Calculated properties

Sc on Hf's site next to Y on Hf's site in monoclinic HfO2 [P21/c] was studied in HSE06, where its metastable (0/−1) charge transition level above the VBM equals 1.60 eV, its metastable (0/−1) charge transition level below the CBM equals 4.09 eV, its metastable (−1/−2) charge transition level above the VBM equals 0.73 eV and its metastable (−1/−2) charge transition level below the CBM equals 4.96 eV.
Ga3Mg3Zn [C2/m, no. 12] (gap: HSE06) was studied in r2SCAN, with independent particles, where its thickness needed to block 193 nm light to OD 3 equals 61 nm, its film refractive index at 193 nm equals 0.35 and its k (film, λ = 193 nm) equals 1.97.
B2Be2O5 [P21, no. 4] was studied in r2SCAN, where its density equals 3.11 g cm⁻³, its energy relative to competing phases equals 33 meV per atom and its atomisation energy per atom equals 6.53 eV atom⁻¹.
AgFeO6Se2 [Pna21, no. 33] was studied in r2SCAN+U and HSE06, where its frequency of the most intense IR-active phonon equals 650 cm^-1, its integrated intensity of the strongest infrared absorption band equals 1645 km/mol, its infrared intensity sum equals 7328 km/mol and its highest infrared-active longitudinal optical mode frequency equals 821 cm^-1.
Within r2SCAN with HSE06 band edges, a Si vacancy in AlMnSi [I4mm, no. 107] (in the growth that favours it most) (remark: further charges may be stable) is found to have a defect formation energy ΔHD,q (q = -3, EF = EV) of 5.40 eV and a defect formation energy ΔHD,q (q = -4, EF = EV) of 6.69 eV.
ordered Mg0.25Cd0.75S0.75Te0.25 [Pmn21, no. 31] was studied in r2SCAN, where its lowest zone-centre optic mode frequency (negative when imaginary) equals 35.78 cm^-1.
K5NpO6 [C2/m, no. 12] was studied in HSE06, where its theoretical Eg (direct) equals 3.37 eV, its theoretical electronic band gap Eg with SOC included equals 2.96 eV and its theoretical min. direct gap (incl. SOC) equals 2.97 eV.
AlCuNi3Y [P2/m, no. 10] was studied in r2SCAN, where its ρ × λ (worst axis) equals 13.5 ×10⁻¹⁶ Ω m².
Within r2SCAN with spin–orbit coupling, C19H18N2O [Cc, no. 9] is found to have a valence-band spin splitting of 0.00 meV and a spin splitting ΔCB of 0.00 meV.
Within HSE06, ordered Mg0.25Cd0.75Se0.25Te0.75 [P3m1, no. 156] (-3.6% biaxial strain in the (0001) plane) is found to have a theoretical energy gap of 1.33 eV.
Ba6NiPt2 [C2/m, no. 12] was studied in r2SCAN+rVV10, where its plasma energy ħω_p equals 2.42 eV, its RMS Fermi velocity equals 4.64 ×10⁵ m/s, its bulk resistivity × electron mean free path equals 40.6 ×10⁻¹⁶ Ω m², its minimum plasma energy ħω_p equals 2.32 eV, its largest principal value of ωp equals 2.50 eV and its best-axis ρλ equals 39.0 ×10⁻¹⁶ Ω m².
Within r2SCAN, Fe2GaY2 [Immm, no. 71] is found to have a volume per atom of 19.7 Å³ per atom.
Rb5OIBr2 [Immm] was studied in r2SCAN+rVV10, where its E above hull equals 14 meV per atom, its atomisation energy per atom equals 2.92 eV atom⁻¹, its density equals 3.55 g cm⁻³ and its energy of formation including the spin-orbit interaction equals -1.646 eV atom⁻¹.
Within HSE06, interstitial Br in amorphous Zr2Al2O7 (mean over sites) (remark: this method missed its lab check; a learned potential made the glass; often inside a band) is found to have an E_vert(0→+1) referenced to the valence band maximum of 0.07 eV and a vertical transition level (0 → +1), depth below the conduction band minimum of 5.20 eV.
Within r2SCAN, Ge3Ni12Rh [P4/mmm, no. 123] is found to have an EFG tensor eigenvalue Vzz for Rh of -1.47 ×10²¹ V/m² and an EFG asymmetry parameter η at the Rh site of 0.00.
CuFe5O8 [F-43m, no. 216] was studied in r2SCAN+U, where its mean Cu on-site force constant equals 90 N/m, its mean Fe on-site force constant equals 237 N/m and its mean O on-site force constant equals 187 N/m.
ordered ZnTe0.8Se0.2 [Imm2, no. 44] was studied in DD-RSH-CAM with spin-orbit coupling, where its theoretical energy gap equals 2.31 eV.
Au2Cd8InLa [I41/amd, no. 141] was studied in r2SCAN, where its magnetic moment per atom equals 0.00 μB per atom.
Within DD-RSH-CAM, Se vacancy in Sr4Se3S [R-3m] (site 6c at 0 0 0.25) (remark: further charges may be stable) is found to have a (+2/+1) charge transition level above the VBM of 1.97 eV, a (+2/+1) charge transition level below the CBM of 1.81 eV, a (+1/0) charge transition level above the VBM of 3.06 eV and a (+1/0) charge transition level below the CBM of 0.72 eV.
the bcc molybdenum(110)/trigonal CaMg2As2(10-11) interface was studied in r2SCAN+rVV10, where its minimum distance across the interface d_min equals 2.53 Å and its interface dipole potential step ΔV equals 2.10 eV.
Within r2SCAN, BaUO4 [Pbcm] (at 300 K) is found to have a cubic anharmonic force as a percentage of the harmonic force at classical thermal displacements of 16, a percentage contribution of four-phonon processes to the scattering of heat-carrying phonons of 11 and a coherence contribution to lattice thermal conductivity in percent of 12.
Within r2SCAN+U, F12K4Mg3Mn [Im-3m, no. 229] is found to have an EFG tensor eigenvalue Vzz for K of 0.50 ×10²¹ V/m², an EFG asymmetry parameter η at the K site of 0.00, a size of the K NMR quadrupolar coupling CQ of 0.724 MHz, a highest-frequency K NQR line of 0.362 MHz, an EFG tensor eigenvalue Vzz for Mg of -0.76 ×10²¹ V/m² and an EFG asymmetry parameter η at the Mg site of 0.00.
cubic double perovskite AlO6Sr2Ta was studied in derived from HSE06, and from the study of self-trapping (r2SCAN, with the carrier's self-interaction removed), with any spin-orbit correction, where its theoretical band gap (including any spin-orbit correction) minus the self-trapped electron level depth equals 3.81 eV.
BiCl6TlV [P-31c, no. 163] was studied in r2SCAN+U+rVV10, where its E above hull equals 40 meV per atom, its density equals 4.18 g cm⁻³ and its energy of formation including the spin-orbit interaction equals -1.223 eV atom⁻¹.
zabuyelite (Li2CO3) [C2/c] was studied in r2SCAN, where its static dielectric constant ε0 equals 5.2. In experiments on Li2CO3 (C2/c), the static permittivity is 4.9 (291 K, at 0.2 MHz).
Br7FPu3 [Cm, no. 8] was studied in HSE06, where its theoretical Eg (direct) equals 0.20 eV.
Within r2SCAN+D3(BJ), HfPt3S8 [P-3m1, no. 164] (-3% biaxial strain in the (0001) plane) (remark: doubtful) is found to have a lowest zone-centre optic mode frequency (negative when imaginary) of 20.01 cm^-1.
Within r2SCAN+rVV10, P213 RhSi(111) on P42/mnm TiO2(110) is found to have a minimum distance across the interface d_min of 1.71 Å and an interface dipole potential step ΔV of -0.130 eV.
SrLaGaO4 [Cmcm] was studied in r2SCAN, where its formation enthalpy equals -2.98 eV atom⁻¹.
Within r2SCAN, MnNi2 [Pnma] is found to have a ⟨q_Bader⟩(Mn) of 0.62 e and a ⟨q_Bader⟩(Ni) of -0.31 e.
Mg2Pd2Au [C2/m] was studied in r2SCAN, where its real part of the dielectric constant at a wavelength of 633 nm equals -8.9 and its Im(ε) at 633 nm equals 9.1.
C2CuSSc4 [P-6m2, no. 187] was studied in r2SCAN, where its absorption cross section per particle volume (C_abs/V) for a small sphere immersed in water, 400 to 700 nm equals 13 μm²/μm³ and its absorption cross section per particle volume (C_abs/V) for a small sphere immersed in water, 700 to 1350 nm equals 4.7 μm²/μm³.